DFT results

crystal & space group & theory & result \\
\hline
Zr$_{3}$Cu$_{4}$Si$_{4}$ & Immm & r²SCAN & Zr root mean square displacement (1D RMSD) at 0 K 0.036 Å; Cu root mean square displacement (1D RMSD) at 0 K 0.044 Å; Si root mean square displacement (1D RMSD) at 0 K 0.047 Å \\
AgGaSe$_{2}$ & P-4m2 & r2SCAN+rVV10 & Ag root mean square displacement (1D RMSD) at 0 K 0.058 Å; Ga root mean square displacement (1D RMSD) at 0 K 0.046 Å; Se root mean square displacement (1D RMSD) at 0 K 0.046 Å \\
BaCa$_{2}$AgF$_{8}$ & P-1 & r²SCAN & Ag root mean square displacement (1D RMSD) at 0 K 0.042 Å; Ba root mean square displacement (1D RMSD) at 0 K 0.037 Å; Ca root mean square displacement (1D RMSD) at 0 K 0.050 Å; F root mean square displacement (1D RMSD) at 0 K 0.067 Å \\
C$_{2}$HK$_{5}$N$_{4}$ & P4/ncc & r2SCAN+rVV10 & K root mean square displacement (1D RMSD) at 0 K 0.063 Å; C root mean square displacement (1D RMSD) at 0 K 0.064 Å; N root mean square displacement (1D RMSD) at 0 K 0.076 Å; H root mean square displacement (1D RMSD) at 0 K 0.164 Å \\